[HSE06 hybrid DFT] GeInSe [R-3m]: HSE06 Fermi surface complexity factor for electrons = 1, me* (HSE06, lightest direction) = 0.08 m_e, largest principal electron effective mass (HSE06) = 0.16 m_e, min[E_CB2(k) − E_CB1(k)] for k near the CBM (HSE06) = 0.81 eV, assured Nv*K* for electrons (HSE06) = 1, assured HSE06 electron DOS effective mass = 0.10 m_e